Simulation summary

Compound	Symmetry	Functional	Calculated density [g/cm^3]	Energy of cohesion [eV per atom]	DOS(E$_F$) [per eV per atom]
ThScPbBi	R3m, no. 160	DFT-r2SCAN	9.38	4.41	0.195